DFT results

Compound & Space group & System & Functional & Result \\
\hline
La2TaIr3 & R-3m & - & r²SCAN & shear modulus 59.9 GPa; Young's modulus 160 GPa; Poisson ratio 0.33; density 14.2 g/cm³; hydrostatic bulk modulus 157 GPa; universal anisotropy index 0.60 \\
FeAs2O & Pmc21 & - & r2SCAN+rVV10 & energy above hull 327 meV/atom; cohesive energy 3.91 eV/atom; density 4.83 g/cm³ \\
LiBH4·H2O(010) surface & P2_1/c & top layer 2 H, then O, from the bulk band edges & HSE & surface electron affinity 0.21 eV \\
(NH4)2VOF4 & Pna2_1 & - & r2SCAN+U+rVV10 shifted to the HSE06 gap & refractive index at long wavelengths 1.58; electronic permittivity 2.48; refractive index at 589 nm 1.59; birefringence at long wavelengths 0.046; birefringence at 589 nm 0.050; Abbe number 53 \\